Within DFT (PBEsol), Fr3Na2AgSbP (R3m) is found to have a ΔHf of -0.23 eV per atom.

Sr2Pt4BiAs3 (P-4m2) was studied in DFT (r2SCAN), where its Bi quadrupolar coupling magnitude equals 411 MHz and its highest-frequency Bi NQR line equals 68.5 MHz.